DFT results

At the r²SCAN level, an interstitial O atom (O_i) in WMo3 (Fm-3m, #225) shows a binding energy of one added O atom of 0.13 eV, a volume that one added O atom takes up of 9.0 Å³ and a change of the cell's net moment with one O atom added of 0.00 μB.